Calculated properties

Cs2SnAsH (space group P21/m) / r²SCAN+rVV10 shifted to the HSE06 gap / refractive index extrapolated to infinite wavelength: 2.50 / ε$_{inf}$: 6.27 / refractive index n (λ = 589 nm): 2.96 / long-wavelength birefringence: 0.444 / birefringence at a wavelength of 589 nm: 0.848 / direct absorption onset at α = 1 μm⁻¹: 1.53 eV
HgPbK$_{2}$Br$_{6}$ (space group R3, No. 146) / r²SCAN+rVV10 shifted to the HSE06 gap / refractive index extrapolated to infinite wavelength: 2.04 / ε$_{inf}$: 4.18 / refractive index n (λ = 589 nm): 2.22 / long-wavelength birefringence: 0.023 / birefringence at a wavelength of 589 nm: 0.028 / direct absorption onset at α = 1 μm⁻¹: 2.82 eV
Mn$_{2}$Fe$_{3}$VP$_{6}$O$_{24}$ (space group R3, No. 146) / r²SCAN+U shifted to the HSE06 gap / refractive index extrapolated to infinite wavelength: 1.94 / ε$_{inf}$: 3.77 / refractive index n (λ = 589 nm): 2.10 / long-wavelength birefringence: 0.009 / birefringence at a wavelength of 589 nm: 0.017 / direct absorption onset at α = 1 μm⁻¹: 1.84 eV
Co$_{3}$Cu$_{4}$YO$_{12}$ (space group Im$\bar{3}$, No. 204) / r²SCAN+U shifted to the HSE06 gap / refractive index extrapolated to infinite wavelength: 3.38 / ε$_{inf}$: 11.4 / refractive index n (λ = 589 nm): 4.82 / direct absorption onset at α = 1 μm⁻¹: 2.20 eV / calculated onset energy in excess of the band gap E$_{g}$: 0.20 eV / direct absorption onset at α = 10 μm⁻¹: 2.23 eV
BaAgSb (space group P-6m2) / r²SCAN+rVV10 shifted to the HSE06 gap / refractive index extrapolated to infinite wavelength: 3.38 / ε$_{inf}$: 11.4 / refractive index n (λ = 589 nm): 4.80 / long-wavelength birefringence: 0.673 / birefringence at a wavelength of 589 nm: 1.324 / direct absorption onset at α = 1 μm⁻¹: 1.43 eV
CoGaCrO4 (space group P4122) / r²SCAN+U shifted to the HSE06 gap / refractive index extrapolated to infinite wavelength: 2.06 / ε$_{inf}$: 4.23 / refractive index n (λ = 589 nm): 2.11 / long-wavelength birefringence: 0.017 / birefringence at a wavelength of 589 nm: 0.023 / Abbe number: 27
PbScInBr6 (space group P312) / r²SCAN+rVV10 shifted to the HSE06 gap / refractive index extrapolated to infinite wavelength: 2.08 / ε$_{inf}$: 4.34 / refractive index n (λ = 589 nm): 2.19 / long-wavelength birefringence: 0.057 / birefringence at a wavelength of 589 nm: 0.068 / Abbe number: 12
CrY$_{2}$Tl$_{3}$S$_{6}$ (space group C2/m, No. 12) / r²SCAN shifted to the HSE06 gap / refractive index extrapolated to infinite wavelength: 2.75 / ε$_{inf}$: 7.57 / refractive index n (λ = 589 nm): 3.10 / long-wavelength birefringence: 0.108 / birefringence at a wavelength of 589 nm: 0.187 / direct absorption onset at α = 1 μm⁻¹: 1.82 eV